First-principles data

W₂SSe₃ (P3̄m1, no. 164) by PBE+D3(BJ) -> volume of the unit cell 230.8 Å³, number of formula units Z 2, volume per atom 19.23 Å³
GeSc₂Te₄ (R3̄m, no. 166) by DFT-LDA -> volume of the unit cell (hexagonal axes, 21 atoms) 600.5 Å³
SrGa₂ (P6/mmm, no. 191) by r2SCAN meta-GGA -> volume of the unit cell 77.01 Å³, number of atoms in the cell 3
HfZrV₂O₈ (P422, no. 89) by DFT (PBEsol) -> volume of the unit cell 122.5 Å³, number of atoms in the cell 12
InBN₂ (P4̄m2, no. 115) by MS2 -> volume of the unit cell (4 atoms) 39.67 Å³, volume per atom 9.918 Å³
FeSi-type RuSi (P213) by DFT (PBEsol) -> volume of the unit cell (8 atoms) 103.0 Å³
LuCoNiAs₂ (P4/nmm, no. 129) by SOGGA -> volume of the unit cell (10 atoms) 148.0 Å³
La₂Nb₂O₉ (C2/m, no. 12) by DFT (PBEsol) -> volume of the unit cell 378.8 Å³, number of atoms in the cell 26
Hf₃S₂Se₂Te₂ (P3m1, no. 156) by vdW-DF3-opt1 -> volume of the unit cell 226.5 Å³, number of atoms in the cell 9
SrRuPb₂O₆ (P2₁/c, no. 14) by SevenNet-l3i5 (machine-learned potential) -> volume of the unit cell 308.2 Å³, number of atoms in the cell 20
Cs2Zn2(SO4)3 (P1) by r2SCAN meta-GGA -> volume of the unit cell 357.2 Å³, number of atoms in the cell 19, volume per atom 18.80 Å³
Pr₃Si₂ (P4/mbm, no. 127) by r2SCAN meta-GGA -> volume of the unit cell 272.3 Å³, number of atoms in the cell 10, volume per atom 27.23 Å³